[optPBE-vdW] GePdS [Pca2_1]: unit cell volume (Z = 4) = 215.2 Å³
[DFT-r2SCAN] Bi2GeO5 [Cmc2_1]: conventional cell volume (Z = 4) = 469.1 Å³